{"formula": "CaAg6Ge2", "sg": "P4/mmm, #123", "xc": "WC", "cell volume V [Å³]": 169.9, "number of atoms in the cell": 9}
{"formula": "Hf2Te", "sg": "C2/m", "xc": "GGA-PBEsol", "cell volume V (24 atoms) [Å³]": 555.6}
{"formula": "PbF", "sg": "R-3m", "xc": "r2SCAN+rVV10", "cell volume V (hexagonal axes) [Å³]": 116.9, "number of formula units Z": 3, "volume per atom [Å³]": 19.48}
{"formula": "CsGaCdCl6", "sg": "P312, #149", "xc": "DFT-LDA", "cell volume V [Å³]": 258.8, "number of formula units Z": 1, "volume per atom [Å³]": 28.76}
{"formula": "potarite (PdHg)", "sg": "P4/mmm", "xc": "AM05", "cell volume V [Å³]": 33.60, "number of atoms in the cell": 2, "volume per atom [Å³]": 16.80}
{"formula": "LaSb", "sg": "P4/mmm, #123", "xc": "r2SCAN meta-GGA", "cell volume V [Å³]": 60.98, "number of formula units Z": 1, "volume per atom [Å³]": 30.49}
{"formula": "Pd2In3", "sg": "P-3m1, #164", "xc": "optB88-vdW", "cell volume V (5 atoms) [Å³]": 102.9}
{"formula": "Ba2ZrSnO6", "sg": "Fm-3m, #225", "xc": "GGA-PBE", "cell volume V (Z = 4) [Å³]": 592.5, "volume per atom [Å³]": 14.81}
{"formula": "ScAlF6", "sg": "R-3, #148", "xc": "r2SCAN meta-GGA", "cell volume V (hexagonal axes) [Å³]": 312.2, "number of formula units Z": 3}
{"formula": "anti-Ruddlesden-Popper Ba4Sb2O", "sg": "I4/mmm, #139", "xc": "r2SCAN+rVV10", "cell volume V [Å³]": 502.2, "number of atoms in the cell": 14}
{"formula": "NaTm2AgTe4", "sg": "C2/m, #12", "xc": "HSEsol", "cell volume V (16 atoms) [Å³]": 457.9}
{"formula": "Cd3PtGa3Ge2", "sg": "P-62m, #189", "xc": "CHGNet 0.3.0 (machine-learned potential)", "cell volume V (9 atoms) [Å³]": 181.7, "volume per atom [Å³]": 20.19}
{"formula": "LiMnFeF6", "sg": "R3, #146", "xc": "r2SCAN+U", "cell volume V (hexagonal axes) [Å³]": 322.6, "number of formula units Z": 3}
{"formula": "Ge3Se2O4", "sg": "P1, #1", "xc": "r2SCAN meta-GGA", "cell volume V [Å³]": 160.5, "number of formula units Z": 1}
{"formula": "AuCoS2", "sg": "P6_3/mmc, #194", "xc": "PET-MAD-S 1.6 (machine-learned potential)", "cell volume V (8 atoms) [Å³]": 133.1}
{"formula": "HfSn2S3Se3", "sg": "P3m1, #156", "xc": "r2SCAN+D3(BJ)", "cell volume V [Å³]": 219.1, "number of formula units Z": 1}
{"formula": "PbBiO2F", "sg": "P2_1/m, #11", "xc": "r2SCAN meta-GGA", "cell volume V [Å³]": 182.4, "number of atoms in the cell": 10}
{"formula": "Si2BP", "sg": "I-42d", "xc": "r2SCAN meta-GGA", "cell volume V (16 atoms) [Å³]": 242.9}
{"formula": "FeB-type LaSi", "sg": "Pnma", "xc": "PBE+D3", "cell volume V (8 atoms) [Å³]": 197.7}
{"formula": "ScGaAs2", "sg": "Pna21", "xc": "r2SCAN meta-GGA", "cell volume V [Å³]": 382.9, "number of atoms in the cell": 16, "volume per atom [Å³]": 23.93}
{"formula": "ordered CsAuI1.75Br1.25", "sg": "Cmm2, #35", "xc": "PET-MAD-S 1.6 (machine-learned potential)", "cell volume V (40 atoms) [Å³]": 1553}
{"formula": "HfTi3Rh4As4", "sg": "P-43m, #215", "xc": "SOGGA11", "cell volume V [Å³]": 209.9, "number of formula units Z": 1}
{"formula": "ZnSn3S4", "sg": "R-3m, #166", "xc": "MACE-MPA-0 (machine-learned potential)", "cell volume V (hexagonal axes, 24 atoms) [Å³]": 546.9}
{"formula": "KBa2InBr6", "sg": "R3, #146", "xc": "MACE-MPA-0 (machine-learned potential)", "cell volume V (hexagonal axes) [Å³]": 1337, "number of atoms in the cell": 30}